[r2SCAN] Ta₂Pd₃Pt₂ intermetallic in C2/m: unit cell volume = 217.0 Å³, number of atoms in the cell = 14
[r2SCAN+rVV10] barium strontium calcium sulfide (Ba₃Sr₂CaS₆) in C2/m: cell volume (Z = 2) = 697.7 Å³
[r2SCAN] KBa₂SrRu₂O₉ in P6₃/mmc: unit-cell volume (Z = 2) = 470.1 Å³, volume per atom = 15.67 Å³
[EAM (force field)] TiCu2Al in P4mm (remark: doubtful: it relaxed to a cell whose proportions differ from the given one's by over 8%): volume of the unit cell (4 atoms) = 58.74 Å³
[SevenNet-0 (machine-learned potential)] ScNb2VB4 in P1: volume of the unit cell = 90.71 Å³, number of formula units Z = 1
[optB88-vdW] Cs₂NaLiZn₂Se₄ in C222: unit cell volume = 556.6 Å³, number of formula units Z = 2
[r2SCAN] BeZnCd₂SeTe₃ in Cm: unit cell volume = 457.7 Å³, number of atoms in the cell = 16
[PBE] MnSi2 in Fm-3m: conventional cell volume (12 atoms) = 168.0 Å³
[PBEsol] CoPt₆Pd₅ intermetallic in Cmmm: unit cell volume = 347.3 Å³, number of formula units Z = 2
[r2SCAN] L12 Mg₃In in Pm-3m: unit cell volume = 88.92 Å³, number of atoms in the cell = 4
[HSE06] magnesium scandium zirconium nitride (MgScZr₂N) in P4/mmm: unit cell volume = 90.72 Å³, number of formula units Z = 1
[BEEF-vdW] wolframite indium tantalate in P2/c: cell volume V (12 atoms) = 150.8 Å³
[r2SCAN] LiN in Immm: unit cell volume (Z = 4) = 72.00 Å³
[LDA] BaSrAg₂Sb₂Se₆ in Pm: unit cell volume = 306.2 Å³, number of formula units Z = 1, volume per atom = 25.51 Å³
[PET-MAD-S 1.6 (machine-learned potential)] Sn₂PbGe₃Si₄ in Pm: cell volume (20 atoms) = 516.2 Å³
[LDA] Li₂In₂SiS₆ in Cc: cell volume V = 909.9 Å³, number of formula units Z = 4, volume per atom = 20.68 Å³
[r2SCAN] Na₂Ba₂B₁₀O₁₇(OH)₂ in C2: volume of the conventional unit cell = 712.6 Å³, number of atoms in the cell = 70
[PBEsol] L21 TiFe₂Al: unit cell volume = 190.9 Å³, number of formula units Z = 4
[HSE12s] Zr3Cu2 in I4/mmm: cell volume V (Z = 2) = 187.7 Å³, volume per atom = 18.77 Å³
[PBEsol] rubidium potassium scandium fluoride (RbKScF₅) in Pmmm: volume of the unit cell = 155.6 Å³, number of formula units Z = 1
[LDA] TaAsCl in P-6m2: unit cell volume (6 atoms) = 113.1 Å³, volume per atom = 18.85 Å³
[PBEsol] Ag4CuNiAl2Te8 in C2: volume of the unit cell = 898.6 Å³, number of atoms in the cell = 32, volume per atom = 28.08 Å³
[r2SCAN] Ho2Rh3Sn5 in Cmc21: cell volume (40 atoms) = 832.8 Å³
[PBEsol] strontium chromium molybdenum oxide (SrCrMoO₆) in Cm: conventional cell volume (18 atoms) = 298.9 Å³